DFT results

Compound  Space group  Method  Tm [K]  ΔH_fus (DFT-corrected potential) [kJ/mol]  Volume change on fusion from a machine-learning potential with DFT corrections [%]
monoclinic YZr4N4  C2/m  PET-MAD corrected by r²SCAN, by thermodynamic integration  2629  386.1  14.1